RbNaS (P4/nmm, #129), +1% uniaxial strain along [001] by r²SCAN → energy relative to the unstrained structure 0.178 meV atom⁻¹, stress along the uniaxial loading direction (positive for tension) 0.251 GPa
Sb₄S₃ (R3̄m, #166), +1% biaxial strain in the (0001) plane by rev-vdW-DF2 → energy relative to the unstrained structure 1.372 meV atom⁻¹, direction-averaged in-plane stress σ_ip (positive for tension) 0.845 GPa
MgSnO₃ (magnesium metastannate) (P2₁/m, #11), -2.4% uniaxial strain along [010] by PBEsol → energy relative to the unstrained structure 5.105 meV atom⁻¹, stress along the uniaxial loading direction (positive for tension) -5.239 GPa
SrZrSi₂O₇ (C2, #5), -1% biaxial strain in the (001) plane by r²SCAN → energy relative to the unstrained structure 1.677 meV atom⁻¹, direction-averaged in-plane stress σ_ip (positive for tension) -2.083 GPa
In₂S₃ (indium sulfide) (C2/m, #12), +3% biaxial strain in the (001) plane, other dimensions held by r²SCAN → energy relative to the unstrained structure 14.89 meV atom⁻¹, direction-averaged in-plane stress σ_ip (positive for tension) 3.136 GPa
La₂CuIrAs₂O₂ (P4̄m2, #115), -4.5% biaxial strain in the (001) plane, other dimensions held by MACE-MPA-0 (machine-learned potential) → energy relative to the unstrained structure 58.70 meV atom⁻¹, direction-averaged in-plane stress σ_ip (positive for tension) -13.06 GPa
β-tin, -0.8% biaxial strain in the (100) plane by GFN1-xTB (tight binding) (remark: doubtful) → energy relative to the unstrained structure -96.15 meV atom⁻¹, direction-averaged in-plane stress σ_ip (positive for tension) 3.008 GPa
Pd₂AuMg (P4₂/mmc, #131), +1.5% uniaxial strain along [110], other dimensions held by PET-MAD-S 1.6 (machine-learned potential) → energy relative to the unstrained structure 2.213 meV atom⁻¹, stress along the uniaxial loading direction (positive for tension) 2.842 GPa
ordered MgS₀.₂₅Se₀.₇₅ (Pm3̄m, #221), -0.8% uniaxial strain along [110] by PBEsol → energy relative to the unstrained structure 0.469 meV atom⁻¹, stress along the uniaxial loading direction (positive for tension) -0.925 GPa
CoB (Pnma), +1.5% shear strain between [001] and [010] by MACE-MPA-0 (machine-learned potential) → energy relative to the unstrained structure 1.005 meV atom⁻¹, shear stress 2.763 GPa